BaPd2Al3 (space group Cmcm) was studied in DFT (r2SCAN), where its volume per atom equals 20.2 Å³ per atom. Within hybrid DFT (HSE06), a Nb$_\text{Hf}$ center in a-O-Al-Hf (25 at.% Al and 12.5 at.% Hf, balance O) (⟨…⟩ over sites) (remark: this method missed its lab check; a learned potential made the glass; often inside a band) is found to have an E$_t$ − E$_V$, vertical transition 0 → -1 of 5.78 eV and a vertical (Franck–Condon) 0 → -1 transition level below the CBM of -0.05 eV. Bi$_2$CuO$_6$ (space group I4/m) was studied in DFT (r2SCAN), where its ΔH$_f$ equals -0.75 eV per atom. Within r2SCAN+rVV10, Tl$_2$Re$_3$S$_6$ (space group C2/c) is found to have an elastic shear modulus of 23 GPa and a Young modulus of 61 GPa. I41/a BaWO4(001) on Ibam SiS2(010) was studied in r2SCAN+rVV10 with HSE06 band edges, where its E$_v$(BaWO$_4$) - E$_v$(SiS$_2$) equals -0.96 eV and its E$_c$(BaWO$_4$) - E$_c$(SiS$_2$) equals 1.38 eV. Within r2SCAN+rVV10, CaYAgSe3 (space group P21/m) (at 300 K) is found to have a lattice thermal conductivity of 1.4 W/(m·K), an isotopically pure lattice thermal conductivity of 1.4 W/(m·K), a lattice thermal conductivity including grain-boundary scattering (100 nm grains) of 1.1 W/(m·K), a lattice thermal diffusivity α$_L$ of 0.86 mm²/s, an isochoric heat capacity per unit volume of 1.63 MJ/(m³ K) and a heat-capacity-weighted anharmonic phonon linewidth as a percentage of frequency of 3.7. Y$_4$AgBiS$_8$ (space group R3m) was studied in r2SCAN+rVV10, where its Pugh's ductility index (B/G) equals 3.70, its longitudinal sound velocity v$_L$ equals 4.52 km/s, its shear sound velocity equals 2.02 km/s, its average speed of sound equals 2.27 km/s, its Debye temperature equals 229 K and its minimum phonon thermal conductivity equals 0.54 W/(m·K). K$_2$Na$_6$Bi$_2$O$_4$Te$_3$ (space group P-1) was studied in r2SCAN+rVV10, where its ρ equals 4.16 g cm⁻³, its energy relative to competing phases equals 113 meV per atom and its atomization energy per atom equals 3.14 eV per atom. Within r2SCAN+rVV10, amorphous silicon-carbon-nitrogen-hydrogen (67 at.% Si, 6 at.% C, 7 at.% N and 20 at.% H, 2.205 g/cc) (remark: a learned potential made the glass; the alloy has partly unmixed) is found to have a 300 K min. thermal conductivity (Cahill-Pohl) of 1.1 W/(m·K), a Cahill-Pohl minimum thermal conductivity at high temperature of 1.4 W/(m·K), a longitudinal sound velocity of 7.38 km/s and a shear sound velocity of 4.23 km/s. PbThI$_6$ (space group P-31c) was studied in r2SCAN shifted to the HSE06 gap + SOC, where its calculated energy difference ΔE (absorption onset minus band gap) equals 0.19 eV, its direct absorption onset at α = 10 μm⁻¹ equals 2.73 eV, its α at 589 nm (direct transitions only) equals 0.00 per μm and its ideal solar cell efficiency η (thickness L = 0.5 μm, direct absorption) equals 10.5 %. Within DFT (r2SCAN), Mg$_3$Rh$_4$Sn (space group P4/mmm) is found to have a bare conduction-electron plasma energy E$_p$ of 5.63 eV, a minimum Drude plasma frequency over polarization directions of 5.57 eV, a lowest-energy plasmon of 17.11 eV, a −Re(ε)/Im(ε) at a wavelength of 633 nm of 0.20, a solar absorptance at zero transmittance of 40 % and a luminous transmittance T$_{lum}$ for a 10 nm thin film of 28 %. KYHP$_3$O$_{10}$ (space group P-1) was studied in DFT (r2SCAN), where its elastic tensor component C$_{45}$ equals 6.3 GPa, its elastic tensor component C$_{46}$ equals 6.8 GPa and its elastic tensor component C$_{56}$ equals 6.7 GPa. Within DFT (r2SCAN), ReNi$_2$ (space group Immm) is found to have a volume per atom of 11.8 Å³ per atom. Pt$_3$Sn (space group P6$_3$/mmc) was studied in DFT (r2SCAN), where its CIELAB lightness equals 79, its a* coordinate in CIELAB color space equals -2, its CIELAB b* equals -1 and its C* value in CIELAB color space equals 2. Within B1WC, Au$_2$InGaO$_4$ (space group Pnnm) (remark: doubtful) is found to have a calculated minimum direct energy gap of 1.009 eV. Within hybrid DFT (HSE06), MgS$_2$O$_6$F$_2$ (space group P-3) is found to have a calculated lowest direct bandgap of 8.69 eV. HfVO$_4$F (space group C2/m) was studied in DFT (r2SCAN), where its calculated minimum vertical band gap in the presence of SOC equals 3.30 eV. HfNi$_4$Ag (space group F-43m) was studied in DFT (r2SCAN), where its nearest-neighbour Ni–Ni distance equals 2.38 angstrom, its shortest Hf–Ni bond length equals 2.80 angstrom and its shortest Ni–Ag bond length equals 2.80 angstrom. Within hybrid DFT (HSE06), RaSr$_4$Ti$_5$O$_{15}$ (space group P4/mmm) is found to have a calculated bandgap of 3.28 eV. Within DFT (r2SCAN), K$_2$CN$_2$ (space group C2/m) is found to have a root mean square displacement (RMSD) of N along the crystallographic a axis at 298 K of 0.144 angstrom, a root mean square displacement (RMSD) of N along the crystallographic b axis at 298 K of 0.147 angstrom and a u$_{rms}$ of N along c at 298 K of 0.143 angstrom. Sr$_2$Rh$_3$CuSb$_4$ (space group P-4m2) was studied in DFT (r2SCAN), where its Bader volume averaged over Sr sites equals 18.9 Å³, its Bader volume averaged over Rh sites equals 22.4 Å³, its Bader volume averaged over Cu sites equals 16.4 Å³ and its Bader volume averaged over Sb sites equals 25.2 Å³. AgVF6 (space group R-3) was studied in DFT (PBEsol), where its shear modulus (VRH average) equals 7.95 GPa, its Young's modulus E in the Hill approximation equals 19.71 GPa, its C$_{11}$ equals 21.56 GPa, its C$_{12}$ equals 2.07 GPa and its C$_{13}$ equals 11.50 GPa. Within r2SCAN+U, MnAl$_2$TiO$_6$ (space group R3) is found to have a volume per atom of 9.5 Å³ per atom. Within r2SCAN + SOC, Fe2CoGe (space group F-43m) is found to have an orbital magnetic moment of cobalt with spins along the a axis of 0.046 μ_B.